Simulation summary

## AlSiSbTe (P3m1)
DFT-HSE06 results
calculated bandgap energy: 1.45 eV

## Be2SeS (P-4m2), m/n superlattice, m = 1, n = 1
PBEsol+SOC results
calculated bandgap energy: 2.19 eV

## CsBF4 (P4/n)
DFT-HSE06 results
calculated bandgap energy: 9.92 eV

## Hf2SrBaO6 (Pmm2), biaxial ε_∥ = +1%, (100) plane
PBE+rVV10L results
calculated bandgap energy: 3.52 eV

## MgLi2Cl4 (Cmmm)
DFT-r2SCAN results
calculated bandgap energy: 6.74 eV

## PbTl2Br6 (Fm-3m)
HSEsol results
calculated bandgap energy: 0.93 eV

## antifluorite Na2Se
HSE06+D3(BJ) results
calculated bandgap energy: 3.03 eV

## AgK3O2 (P4_2/mcm)
DFT-HSE06 results
calculated bandgap energy: 2.92 eV

## GaZnAsTe (Cc)
DFT-HSE06 results
calculated bandgap energy: 1.64 eV

## Zn2TeCl2 (I-4m2)
DFT-HSE06 results
calculated bandgap energy: 2.54 eV

## rock-salt SrSe, biaxial ε_∥ = +1.5%, (001) plane
optB88-vdW results
calculated bandgap energy: 2.19 eV
measured: unstrained SrSe (NaCl type, Fm-3m): optical gap = 3.73 eV (300 K, absorption edge)

## AlNi (R-3m), in the unit cell of NiPt
DFT (LDA) results
calculated bandgap energy: 0.00 eV
measured: unstrained AlNi (CsCl structure, Pm-3m): band gap = 0 eV (metallic, no gap)

## Mo2Ti2ZrN5 (C2/m), biaxial ε_∥ = -3%, (001) plane
DFT-PBE results
calculated bandgap energy: 0.00 eV

## CsBrCl3 (I4/mmm)
DFT-HSE06 results
calculated bandgap energy: 2.35 eV

## K2Ge2Cl3Br3 (P-4m2)
HSE06@PBE results
calculated bandgap energy: 0.79 eV

## TaVN2 (Imm2)
DFT-PBEsol results
calculated bandgap energy: 0.00 eV